DFT results

* monoclinic AlWO₄ in C2/m, tungsten 4f7/2 core state: HSE06 EB referred to the valence-band maximum (VBM) 32.97 eV
* grattarolaite (Fe3O3(PO4)) in R3m, P 2p core level, reference: CoP, in space group 62: r2SCAN EB referred to the valence-band maximum (VBM) 131.20 eV, ΔBE 1.70 eV, initial-state component of the XPS chemical shift -0.45 eV, core-hole screening contribution to the binding energy shift 2.15 eV
* trigonal BaMg₂Sb₂ in P-3m1, magnesium 2p core state, reference: magnesium, in space group 194: r2SCAN EB referred to the valence-band maximum (VBM) 49.93 eV, ΔBE 0.43 eV, initial-state component of the XPS chemical shift -0.27 eV, core-hole screening contribution to the binding energy shift 0.69 eV
* O1-NiO2 in P-3m1, O 1s core level, reference: IrO2, in space group 136: r2SCAN EB referred to the valence-band maximum (VBM) 528.30 eV, ΔBE -1.70 eV, initial-state component of the XPS chemical shift -1.70 eV, core-hole screening contribution to the binding energy shift 0.00 eV
* KInO in C2/m, In 3d5/2 core level: HSE06 EB referred to the valence-band maximum (VBM) 441.77 eV
* tetragonal scheelite bismuth vanadate in I4₁/a, bismuth 4f core state, reference: bismuth, in space group 166: r2SCAN EB referred to the valence-band maximum (VBM) 157.32 eV, ΔBE 0.32 eV, initial-state component of the XPS chemical shift -0.84 eV, core-hole screening contribution to the binding energy shift 1.16 eV
* rhombohedral RbTmO₂ in R-3m, oxygen 1s core state: HSE06 EB referred to the valence-band maximum (VBM) 525.98 eV
* B-niobium pentoxide, niobium 3d5/2 core state: HSE06 EB referred to the valence-band maximum (VBM) 202.97 eV
* Hf2Pd2AlSb in I-42d, Al 2p core level, reference: aluminium, in space group 225: r2SCAN EB referred to the valence-band maximum (VBM) 71.71 eV, ΔBE -0.99 eV, initial-state component of the XPS chemical shift -1.37 eV, core-hole screening contribution to the binding energy shift 0.38 eV
* chalcopyrite CuBS₂, sulfur 2p core state, reference: 2H-TaS2, in space group 194: r2SCAN EB referred to the valence-band maximum (VBM) 162.89 eV, ΔBE 2.08 eV, initial-state component of the XPS chemical shift 1.35 eV, core-hole screening contribution to the binding energy shift 0.73 eV
* BaCa2MgSi2O8 in P-3, Ba 3d core level, reference: barium, in space group 229: r2SCAN EB referred to the valence-band maximum (VBM) 777.77 eV, ΔBE -2.73 eV, initial-state component of the XPS chemical shift -4.94 eV, core-hole screening contribution to the binding energy shift 2.21 eV
* Pb2ZrTiO6 in I4mm, Pb 4f core level, reference: lead, in space group 225: r2SCAN EB referred to the valence-band maximum (VBM) 136.72 eV, ΔBE -0.18 eV, initial-state component of the XPS chemical shift -1.70 eV, core-hole screening contribution to the binding energy shift 1.52 eV